Simulation summary

Task: estimate the GGA-PBEsol result for Hf4Zr6AlVN12 in C2 (remark: doubtful; another spin order may be lower).
Answer: total spin moment 1.30 μB per formula unit

Task: estimate the r²SCAN result for Mn3RhN in Amm2.
Answer: total magnetic moment 0.00 μB per formula unit

Task: estimate the HSE result for TaVO4 in I-4m2.
Answer: total magnetic moment 0.00 μB/formula unit

Task: estimate the r2SCAN+U result for RbCr(C2O4)2·2H2O in C2/m.
Answer: magnetic moment per formula unit 3.0 μB